Within PBEsol+DMFT, BaMnGa₂Ge (space group P4/mmm, #123) is found to have an electronic heat capacity coefficient γ of 7.135 mJ/(mol K²).